Calculations on orthorhombic BaCO₃ (#62) (gap: HSE06, wavelength: 589, thickness: 500) with DFT (r2SCAN) yield a calculated Kane energy parameter of the lowest vertical band-to-band transition of 0.00 eV.

With DFT (r2SCAN), we obtain for P4 Rb2 Zn5 (#63) an electron effective mass along a of 0.20 m0, an electron effective mass me* along the c direction of 0.24 m0 and a me*[010] of 0.28 m0.